Calculated properties

When a nitrogen-for-oxygen substitution in Ba<sub>2</sub>PtZrO<sub>6</sub> in Fm-3m (under the most favorable growth conditions for the defect) is calculated with r2SCAN with HSE06 band edges, the E<sub>form</sub> at the VBM (q = +1) is 2.61 eV, the E<sub>form</sub> at the VBM (q = 0) is 3.90 eV and the E<sub>form</sub> at the VBM (q = -1) is 5.61 eV. When Hg vacancy in HgCd2Se3 in Cc (in the growth that favours it most) is calculated with r2SCAN+rVV10 with HSE06 band edges (remark: further charges may be stable), the E<sub>form</sub> at the VBM (q = +2) is 1.46 eV, the E<sub>form</sub> at the VBM (q = 0) is 2.01 eV and the E<sub>form</sub> at the VBM (q = -2) is 2.76 eV. We ran r2SCAN with HSE06 band edges on a carbon-for-oxygen substitution in Tb<sub>3</sub>ONSe<sub>2</sub> in C2/m (under the most favorable growth conditions for the defect) (remark: further charges may be stable) and found that its E<sub>form</sub> at the VBM (q = -2) is 6.96 eV. When an aluminum-for-titanium substitution in potassium metatitanate in Cmcm (under the most favorable growth conditions for the defect) is calculated with r2SCAN with HSE06 band edges, the E<sub>form</sub> at the VBM (q = +1) is 0.74 eV and the E<sub>form</sub> at the VBM (q = -1) is 3.17 eV. We ran r2SCAN+rVV10 with HSE06 band edges on a nitrogen-for-selenium substitution in orthorhombic antimony triselenide in Pnma (4c site (0.24, 0.25, 0.23), most favorable growth conditions for this defect) (remark: The perfect crystal gains by a distortion that a defect or a carrier set off in another calculation, so it is probably unstable at 0 K, and these numbers are for the undistorted form) and found that its E<sub>form</sub> at the VBM (q = +1) is 2.58 eV and its E<sub>form</sub> at the VBM (q = -1) is 3.47 eV. We ran r2SCAN with HSE06 band edges on Ni on Sn's site in BaSnF6 in R-3 (in the growth that favours it most) and found that its E<sub>form</sub> at the VBM (q = 0) is 0.27 eV, its E<sub>form</sub> at the VBM (q = -1) is 4.31 eV and its E<sub>form</sub> at the VBM (q = -2) is 9.24 eV. When Pr on Cd's site in CdIn2GeAs4 in I-42m (in the growth that favours it most) is calculated with r2SCAN+rVV10 with HSE06 band edges, the E<sub>form</sub> at the VBM (q = +1) is 1.47 eV and the E<sub>form</sub> at the VBM (q = 0) is 1.93 eV. We ran r2SCAN+rVV10 with HSE06 band edges on Sb on Sn's site in BaAu2SnS4 in C2221 (in the growth that favours it most) and found that its E<sub>form</sub> at the VBM (q = +1) is 0.25 eV and its E<sub>form</sub> at the VBM (q = -1) is 1.25 eV.